First-principles data

We ran r2SCAN+U on nickel cobalt oxide (Ni18Co5O24) (space group P-3m1) and found that its cell volume (47 atoms) is 437.1 Å³ and its volume per atom is 9.300 Å³.

We ran r2SCAN+rVV10 on Na2CaSe2 (space group Ima2) and found that its cell volume is 518.0 Å³ and its number of atoms in the cell is 20.

When GaAlNP (space group Pmc21) is calculated with PET-OMat-S (machine-learned potential), the cell volume is 123.2 Å³ and the number of atoms in the cell is 8.

When Ga3PAs2 (space group Pm) is calculated with r2SCAN+D4, the cell volume (12 atoms) is 259.3 Å³.

We ran DFT (r2SCAN) on barium yttrium lithium selenide (BaYLiSe3) (space group P21/m) and found that its cell volume is 334.5 Å³ and its number of formula units Z is 2.

We ran SevenNet-l3i5 (machine-learned potential) on BaAl2Ge2 (space group I4/mmm) (remark: doubtful: it relaxed to a cell whose proportions differ from the given one's by over 8%) and found that its cell volume is 242.2 Å³ and its number of atoms in the cell is 10.

We ran DFT (r2SCAN) on intermetallic Ti3Ta2Mo2Zn (space group P4/mmm) and found that its cell volume (8 atoms) is 131.2 Å³.

We ran DFT (r2SCAN) on NiPdSn (space group P21/m) and found that its cell volume is 93.72 Å³ and its number of atoms in the cell is 6.

We ran DFT-PBEsol on copper(II) molybdate (space group P2/c) and found that its cell volume is 126.3 Å³ and its number of atoms in the cell is 12.

We ran hybrid DFT (HSE06) on In2Al2NSb3 (space group Amm2) and found that its cell volume (16 atoms) is 446.6 Å³ and its volume per atom is 27.91 Å³.

We ran DFT (LDA) on magnesium bismuth arsenide (Mg2Bi3As) (space group C2) and found that its cell volume is 353.6 Å³ and its number of formula units Z is 2.

We ran DFT-PBEsol on HfTaPt4 (space group Pmmm) and found that its cell volume is 98.17 Å³, its number of atoms in the cell is 6 and its volume per atom is 16.36 Å³.